Simulation summary

- Cu1 Fe1 O4 Rh1 (P4_122): r²SCAN+U magnetisation μ_0M 0.62 T
- Bi12 O20 Sn1 (I23): DFT-r2SCAN shear modulus G 34 GPa, elastic modulus 85 GPa